First-principles data

Calculations on the (101) facet of LiUN<sub>2</sub> (I4<sub>1</sub>/amd) (outermost layer Li, subsurface N, from the bulk band edges) with r2SCAN yield a surface EA of 2.19 eV.

Calculations on RbVO2(SeO4)·3H2O (P21) with r2SCAN yield an energy above the convex hull of 1 meV/atom, a cohesive energy of the solid of 4.02 eV atom⁻¹ and a theoretical density of 2.94 g/cm^3.

Calculations on Pt2RhSi (Fmmm) with r2SCAN yield a DOS at the Fermi level of 0.76 per eV per atom.

Calculations on AlMnSr2Se5 (Cmc21) with HSE06 yield a calculated single-spin-channel band gap of 2.66 eV.

Calculations on hole-type charge carriers in ZnAlON (Pmc2<sub>1</sub>) with r2SCAN + spin-orbit coupling yield a Seebeck coefficient α for a doping density of 1e+18/cm³ at 900 K of 761 μV K⁻¹, a Seebeck coefficient α for a doping density of 1e+19/cm³ at 900 K of 562 μV K⁻¹, a Seebeck coefficient α for a doping density of 1e+20/cm³ at 900 K of 366 μV K⁻¹ and a Seebeck coefficient α for a doping density of 1e+21/cm³ at 900 K of 182 μV K⁻¹.

With PBEsol, we obtain for Ca2Rh3Ni (R-3m) a lowest optical phonon frequency at Γ (imaginary shown as negative) of 103.7 1/cm.

With PBEsol, we obtain for CoNi<sub>3</sub>Al<sub>2</sub> (P4mm) a lattice parameter along the a axis of 2.792 Å and a lattice constant c of 8.606 Å.

Calculations on I<sub>Te</sub> in zinc-blende magnesium telluride with r2SCAN+rVV10 with HSE06 band edges yield a zero-phonon line (ZPL) for hole capture at q = 0 of 3.11 eV, a relaxation energy for hole capture in charge state 0 of 0.78 eV, a ⟨ħω⟩ (h⁺ capture, initial q = 0) of 19 meV, a Huang–Rhys factor (lower bound) for hole capture in the 0 charge state of 40.2, a ΔE<sub>b</sub> (classical, nonradiative hole capture, q = 0) of 1.75 eV and an emission peak energy for radiative hole capture in charge state 0 of 2.33 eV.

Calculations on LaYV<sub>2</sub>O<sub>8</sub> (I-4m2) with r2SCAN yield an electric field gradient V<sub>zz</sub> at La of 4.85 ×10²¹ V/m², an asymmetry parameter η of the La EFG tensor of 0.00, a magnitude of C<sub>Q</sub>(La) of 24.2 MHz, a highest zero-field quadrupole resonance frequency of the La nuclei of 5.18 MHz, an electric field gradient V<sub>zz</sub> at Y of 0.80 ×10²¹ V/m² and an asymmetry parameter η of the Y EFG tensor of 0.00.

Calculations on potassium hexachlorocadmate (R-3c) with r2SCAN+rVV10 yield a net magnetic moment μ of 0.00 μB per atom.

Calculations on strontiofluorite (strontium fluoride) with r2SCAN0 yield a net magnetic moment μ of 0.00 μB per atom.

With r2SCAN, we obtain for praseodymium oxysulfide (P-3m1) an average partial charge on praseodymium by Bader partitioning of 2.12 e, an average partial charge on oxygen by Bader partitioning of -1.41 e and an average partial charge on sulfur by Bader partitioning of -1.41 e.

Calculations on CaMg3 (Fm-3m) with r2SCAN yield a reflectivity (450 nm) of 72 %, a reflectivity (550 nm) of 72 %, a reflectivity (633 nm) of 72 % and a reflectivity (650 nm) of 72 %.

Calculations on BaCuF4 (Cmc21) with r2SCAN yield a mean on-site force constant Φ<sub>ii</sub> of Ba of 88 N/m, a mean on-site force constant Φ<sub>ii</sub> of Cu of 258 N/m and a mean on-site force constant Φ<sub>ii</sub> of F of 91 N/m.

With r2SCAN+rVV10, we obtain for Rb<sub>8</sub>H<sub>3</sub>Cl<sub>4</sub>F (R-3m) an electron mass m* in the basal (ab) plane of 0.59 mₑ and an electron effective mass along c of 0.65 mₑ.

Calculations on C<sub>15</sub>H<sub>12</sub>Br<sub>2</sub>N<sub>2</sub> (P-1) with r2SCAN+rVV10 yield a conduction-band effective mass of 2.90 mₑ.

Calculations on Mn<sub>3</sub>FePd<sub>2</sub>Ni<sub>6</sub> (Pmm2) with HSE06 yield a net magnetic moment μ of 1.66 μB per atom.

With r2SCAN, we obtain for CaAu2Ge2 (I4/mmm) a (ρλ)_max (worst transport axis) of 16.2 ×10⁻¹⁶ Ω m².

Calculations on Mg<sub>3</sub>PdAu<sub>12</sub> (P4/mmm) with r2SCAN yield a V/N of 17.2 Å^3/atom.

With r2SCAN, we obtain for ZrNi4Ga (F-43m) an imaginary part of the interband dielectric function at 3 eV of 18 and an imaginary part of the interband dielectric function at 5 eV of 10.

Calculations on ScMn<sub>4</sub>Ga<sub>8</sub> (I4/mmm) with r2SCAN yield a DOS at the Fermi level of 0.46 per eV per atom.

Calculations on Co3MnS4 (P-43m) with r2SCAN yield a K/μ of 1.41, a P-wave velocity V<sub>P</sub> of 4.43 km/s, a transverse wave speed c<sub>T</sub> of 2.67 km/s, a mean acoustic wave velocity of 2.96 km/s, a characteristic Debye temperature Θ of 328 K and a minimum lattice thermal conductivity of 0.76 W m⁻¹ K⁻¹.

With r2SCAN, we obtain for Na<sub>2</sub>GeOsO<sub>6</sub> (P1) a nearest-neighbour Ge–O distance of 1.84 Å, a nearest-neighbour Os–O distance of 1.86 Å and a nearest-neighbour Na–O distance of 2.28 Å.

Calculations on AgCu2AsTe4 (I-42m) with r2SCAN+rVV10 yield a DOS at the Fermi level of 0.15 per eV per atom.

Calculations on ScMgZrRu (P4mm) with r2SCAN yield a (ρλ)_max (worst transport axis) of 40.8 ×10⁻¹⁶ Ω m².

Calculations on tricalcium tungstate (P2<sub>1</sub>/c) with HSE06 yield a calculated smallest valence-to-conduction band gap at the same k-point of 4.905 eV.

Calculations on CaNi<sub>4</sub>Cu<sub>8</sub> (I4/mmm) with r2SCAN yield a L* of 80, a CIE a* of 1, a color parameter b* of 2 and a C* (CIELAB color) of 2.

With r2SCAN, we obtain for V<sub>Pd</sub><sup>×</sup> in Zr<sub>4</sub>Pd<sub>2</sub>O (Fd-3m) (under palladium-rich conditions) a formation energy of the unrelaxed defect of 2.79 eV.

With PET-OMAD-S (machine-learned potential), we obtain for ζ′-Au<sub>5</sub>Sn (applied [0001]–[1-100] shear of +4.5%) an energy relative to the unstrained structure of 1.898 meV/atom and a shear stress of 0.908 GPa.

With r2SCAN, we obtain for Ca<sub>4</sub>Th<sub>3</sub>UN<sub>8</sub> (R-3m) an E<sub>form</sub> of -1.59 eV atom⁻¹.

With HSE06+D3, we obtain for MnW<sub>7</sub>S<sub>16</sub> (P-6m2) a maximum local magnetic moment of 3.36 Bohr magnetons and a μ<sub>0M</sub> of 0.03 T.

With r2SCAN, we obtain for Hf2Nb3P2 (C2/m) a 44 component of the elastic stiffness tensor in Voigt notation of 114 GPa, a 55 component of the elastic stiffness tensor in Voigt notation of 93.9 GPa, a 66 component of the elastic stiffness tensor in Voigt notation of 99.9 GPa, a 15 component of the elastic stiffness tensor in Voigt notation of -3.6 GPa, a 25 component of the elastic stiffness tensor in Voigt notation of 5.9 GPa and a 35 component of the elastic stiffness tensor in Voigt notation of 25.4 GPa.